| crystal | space group | functional | unit cell volume (18 atoms) [Å³] |
|---|---|---|---|
| Rb2ReBr4F2 | C2/m | r2SCAN+rVV10 | 502.0 |